Simulation summary

Task: estimate the r2SCAN+rVV10 result for Hf2In2CCl2 [R-3m].
Answer: cell volume (hexagonal axes, 21 atoms) 457.6 Å³

Q: What does PET-OMat-S (machine-learned potential) give for HfTi3CrC5 [R3m]?
A: The cell volume (hexagonal axes) is 309.6 Å³ and the number of formula units Z is 3.

Task: estimate the r2SCAN result for FeCo4Ni3 [Pmm2].
Answer: cell volume (8 atoms) 86.49 Å³ and volume per atom 10.81 Å³

Q: What does r2SCAN give for Li2VF6 [P4_2/mnm]?
A: The cell volume (Z = 2) is 185.9 Å³.

Q: What does r2SCAN give for Ba3Au [P6_3/mcm]?
A: The cell volume (8 atoms) is 436.6 Å³ and the volume per atom is 54.58 Å³.

Task: estimate the r2SCAN+U result for Y2ZnMn4Te4O24 [P-1].
Answer: cell volume (35 atoms) 414.4 Å³ and volume per atom 11.84 Å³

Task: estimate the r2SCAN result for Ti2Nb4Ni9 [Cm].
Answer: cell volume 393.6 Å³, number of formula units Z 2 and volume per atom 13.12 Å³

Task: estimate the r2SCAN+rVV10 result for MnRuSb6 [C2/m].
Answer: cell volume 823.0 Å³ and number of atoms in the cell 32